Computed values

Task: estimate the r2SCAN meta-GGA result for MAB phase AlB₂Mn₂ (Cmmm) (calculated at 300 K).
Answer: median mean free path of heat carriers 53 nm, median group velocity of heat-carrying phonons 4.2 km/s and median relaxation time of heat-carrying phonons 13 ps

Task: estimate the r2SCAN+rVV10 result for GaSe (C2/m) (at 300 K).
Answer: median mean free path of heat carriers 62 nm, median group velocity of heat-carrying phonons 1.8 km/s and median relaxation time of heat-carrying phonons 31 ps

Task: estimate the r2SCAN+rVV10 result for Sr3SbN (P63/mmc) (at 300 K).
Answer: median mean free path of heat carriers 11 nm, median group velocity of heat-carrying phonons 2.5 km/s and median relaxation time of heat-carrying phonons 4.2 ps

Q: What does r2SCAN meta-GGA give for BaO₃Si (C2/c) (calculated at 600 K)?
A: The median mean free path of heat carriers is 21 nm, the median group velocity of heat-carrying phonons is 2.5 km/s and the median relaxation time of heat-carrying phonons is 8.1 ps.